With r²SCAN, we obtain for Rh7Tb4Sb6 (Im-3m, cubic) a states at Fermi level with spin-orbit coupling of 0.47 per eV per atom.
Calculations on Sn2Pd8Te (I4/mmm, tetragonal) with r²SCAN yield a states at Fermi level with spin-orbit coupling of 0.40 per eV per atom.
With r²SCAN, we obtain for Co2Hf5 (C2/c, monoclinic) a states at Fermi level with spin-orbit coupling of 0.73 per eV per atom and a cohesive energy with spin-orbit coupling of 5.79 eV/atom.
With r²SCAN, we obtain for PtRhLa3 (P21/m, monoclinic) a states at Fermi level with spin-orbit coupling of 0.77 per eV per atom and a cohesive energy with spin-orbit coupling of 5.22 eV/atom.
Calculations on Pt5YGe2 (Immm, orthorhombic) with r²SCAN yield a states at Fermi level with spin-orbit coupling of 0.52 per eV per atom.
Calculations on CoPtZn2 (P4/mmm) with r²SCAN yield a states at Fermi level with spin-orbit coupling of 0.29 per eV per atom and a cohesive energy with spin-orbit coupling of 3.47 eV/atom.
With r²SCAN, we obtain for Au10Cu2Sr (Fmmm, orthorhombic) a states at Fermi level with spin-orbit coupling of 0.24 per eV per atom.
Calculations on Mn5FrTe8 (C2/m, monoclinic) with r2SCAN+rVV10 yield a states at Fermi level with spin-orbit coupling of 0.43 per eV per atom.
Calculations on Zn3Pt2MgSi2 (P3m1, trigonal) with r²SCAN yield a states at Fermi level with spin-orbit coupling of 0.22 per eV per atom and a cohesive energy with spin-orbit coupling of 3.66 eV/atom.
Calculations on SnCa2Ge2 (P4/mbm, tetragonal) with r²SCAN yield a states at Fermi level with spin-orbit coupling of 0.39 per eV per atom.
With r²SCAN, we obtain for Al4Au3Cu4 (I4/mmm, tetragonal) a states at Fermi level with spin-orbit coupling of 0.21 per eV per atom.
Calculations on Ir3La6P (P21/m, monoclinic) with r²SCAN yield a states at Fermi level with spin-orbit coupling of 0.54 per eV per atom and a cohesive energy with spin-orbit coupling of 5.45 eV/atom.